ZnBeSe2 in I-42d, tetragonal, conduction electrons by HSE06 + spin-orbit coupling -> Seebeck coefficient S at T = 900 K and doping concentration 1e+18 cm⁻³ -595 uV/K, Seebeck coefficient S at T = 900 K and doping concentration 1e+19 cm⁻³ -399 uV/K, Seebeck coefficient S at T = 900 K and doping concentration 1e+20 cm⁻³ -221 uV/K, Seebeck coefficient S at T = 900 K and doping concentration 1e+21 cm⁻³ -96 uV/K
BaEuCu2Sb2 in P-3m1, trigonal by r2SCAN+rVV10 -> absorptance averaged over the solar spectrum in the opaque limit 59 %, visible transmittance T_vis at a film thickness of 10 nm 22 %, width of the hyperbolic region 0.00 eV, mean interband ε″ (800–2500 nm) 4.5
rutile RuO2 (101) contact on grossite CaAl4O7 (100) by r2SCAN+rVV10 with HSE06 band edges (remark: this method failed a lab check: a barrier's change between two metals on one substrate) -> Schottky barrier to the conduction band 3.55 eV, Schottky barrier to the valence band 2.33 eV
β-KBiS2 (10-14) covered by fcc Cu (110) by r2SCAN+rVV10 (remark: this method failed a lab check: work of separation) -> work per unit area to separate the interface into two free surfaces 1.17 J/m2
Sr3SbCl3 in Pm-3m by r2SCAN+rVV10 -> me* 0.53 m_0
rubidium metaborate (RbBO2) in R-3c, rhombohedral by PBE+D3 -> calculated band-gap energy 4.11 eV
Mg3NbRh4 in Pmmm, orthorhombic by DFT (r2SCAN) -> mean interband ε″ (800–2500 nm) 36
ThTe2I2 (11-2) in C2/m, monoclinic, terminated by TeI over Th, from the bulk band edges by hybrid DFT (HSE06) -> surface EA 4.28 eV
cubic LaMg (100) contact on monoclinic HfSe3 (001) by r2SCAN+rVV10 with HSE06 band edges (remark: this method failed a lab check: a barrier's change between two metals on one substrate) -> Schottky barrier to the conduction band -0.0257 eV, Schottky barrier to the valence band 0.852 eV
CrP2/6H-SiC (0001) stack by r2SCAN with HSE06 band edges (remark: this method failed its lab check) -> Schottky barrier to the conduction band 0.30 eV, Schottky barrier to the valence band 2.61 eV
ordered Ba0.5Sr0.5Te in R-3m, rhombohedral, -1.5% uniaxial strain along [11-20] by DFT (r2SCAN) (remark: without LO-TO splitting) -> ω_max(Γ) 135 1/cm
Fe3SbO6 in P-3 by r2SCAN+U+rVV10 -> rigidity modulus 19 GPa, elastic modulus 49 GPa
CrRu3P2 in Pmc2_1, orthorhombic by DFT (r2SCAN) -> net magnetization 0.00 Bohr magnetons per atom
antifluorite lithium sulfide by r2SCAN+rVV10 -> rigidity modulus 36 GPa, elastic modulus 84 GPa
Na2HgO2 in I4/mmm, tetragonal, at 300 K by DFT (r2SCAN) -> lattice thermal conductivity (κl) along [100] 5.2 W/m-K, lattice thermal conductivity along [010] 5.2 W/m-K, phonon thermal conductivity parallel to c 8.2 W/m-K
TiMnIrPd in P4_2/mmc, tetragonal by DFT (PBEsol) -> density of states N(E) averaged over approximately EF ± 0.2 eV 0.927 states/eV per atom, spin polarisation near the Fermi level -14.08 %, shear modulus (VRH average) 95.49 GPa, E_VRH 243.4 GPa, elastic modulus C11 244.2 GPa, elastic modulus C12 101.6 GPa